Calculations on interstitial H in HgZn3Se4 (space group Pmn21) (in the growth that favours it most) with r²SCAN+rVV10 with HSE06 band edges yield a formation energy with Fermi level in mid gap of 1.56 eV.

With r²SCAN, we obtain for Sn$_{3}$PtRh$_{2}$Y$_{3}$ (space group P$\bar{6}$2m, #189) an absorption of a small sphere in water (400 to 700 nm) of 13 μm²/μm³ and an absorption of a small sphere in water (700 to 1350 nm) of 4.4 μm²/μm³.